Calculated properties

r2SCAN+rVV10 gives BaSn5Te6 [C2/m, #12] a number of electrons in occupied 5p states per Ba atom of 6.0, a centre of gravity of the occupied Ba 5p states with respect to the top of the valence band of -13.74 eV, a number of electrons in occupied 5s states per Sn atom of 1.9, a centre of gravity of the occupied Sn 5s states with respect to the top of the valence band of -6.21 eV, a number of electrons in occupied 5p states per Sn atom of 1.9 and a number of electrons in occupied 5s states per Te atom of 1.8. r2SCAN predicts that GdO2SSm [P3m1, #156] (remark: 4f levels left out) has an energy above the convex hull of 1 meV per atom, a crystallographic density Dx of 7.07 g/cm3 and a total magnetic moment without the Sm 4f contribution of 0.00 μB per formula unit. r2SCAN+rVV10 shifted to the HSE06 gap gives Ra3Se7U [Imm2, #44] an index of refraction along a at a wavelength of 589 nm of 2.95, a refractive index at 589 nm for light polarized along b of 2.69 and a real part of the refractive index for E ∥ c at 589 nm of 2.53. r2SCAN gives Ca4F14Zn3 [P-62m, #189] a Zn-site Vzz of 7.77 ×10²¹ V/m², an EFG asymmetry (Zn) of 0.12, a magnitude of the Zn quadrupole coupling constant of 22.9 MHz and a highest Zn NQR frequency of 6.86 MHz. r2SCAN predicts that Sc5AgAl4 [P4/mmm] has a lightness (L*) of 81, a CIE a* of 0.00, a CIELAB b* of 3 and a C*ab of 3. r2SCAN+rVV10 with HSE06 band edges gives vanadium incorporated on the Ge sublattice in Ge2SSe [Pmc2_1, #26] (Wyckoff position 2b at (0.5, 0.36, 0.25)) (remark: further charges may be stable) an E_ZPL (hole capture, initial charge -2) of 1.22 eV, a relaxation energy for hole capture in charge state -2 of 0.28 eV, an average phonon energy for hole capture in charge state -2 of 17 meV, a lower-bound estimate of the Huang–Rhys parameter S for hole trapping in charge state -2 of 16.0, a classical activation barrier to radiationless hole capture at a centre of charge -2 of 0.80 eV and a luminescence band maximum for radiative capture of a hole by the defect with charge -2 of 0.94 eV. r2SCAN+rVV10 gives C3H8N10O [P-1, #2] a mean Bader charge on carbon atoms of 1.55 e, a mean Bader charge on hydrogen atoms of 0.45 e, a mean Bader charge on oxygen atoms of -1.30 e and a mean Bader charge on nitrogen atoms of -0.70 e. optB88-vdW+U predicts that CeO4Sn [P4/mmm, #123] (1/1 SL) has a theoretical band-gap energy of 0.40 eV. HSE06 predicts that a defect pair of N incorporated on the O sublattice and La incorporated on the Zr sublattice (N_O–La_Zr) in zircon-type O4SiZr (remark: La_Zr–N_O(+4) may not be converged; the host may rearrange around La_Zr–N_O(+4)) has a net magnetic moment of the defect with charge +4 of 0 Bohr magnetons. r2SCAN gives YRhZn11 [C2/m] an Y-site Vzz of -4.39 ×10²¹ V/m², an EFG asymmetry (Y) of 0.15, a Rh-site Vzz of -1.35 ×10²¹ V/m² and an EFG asymmetry (Rh) of 0.01. PET-OMAD-S (machine-learned potential) gives AgHfZn4 [P6/mmm, #191] a formation enthalpy of -0.17 eV/atom. r2SCAN+rVV10 gives YGa2(10-11) covered by Li(110) a separation work of 1.55 J m-2, a shortest nearest-neighbour distance across the interface of 2.59 Å and a contact potential difference Φ(Li) − Φ(YGa2) of -0.893 eV. r2SCAN predicts that the (331) surface plane of AlHfLiPt [F-43m, #216] (remark: may be polar) has a surface energy of 1.92 J m-2. HSE06 gives a vacancy on the Br sublattice (V_Br) in Br2Zn [I4_1/acd, #142] (32g site at (0.01, -0.0, 0.88)) a charge-state transition level (+/−) referenced to the VBM of 2.88 eV and a charge-state transition level (+/−) under the CBM of 1.63 eV. r2SCAN+rVV10 gives P63/mmc C(0001) on I4/mcm AgAuF4(101) (remark: this method failed a lab check: work of separation) a separation work of 0.229 J m-2. r2SCAN gives Ba3O9Pt2Sr [P-3m1, #164] a Curie point Tc of 213 K, a mean-field transition temperature TMF of 337 K, a ΘCW of 337 K and a spin wave (SW) bandwidth WSW of 384 meV.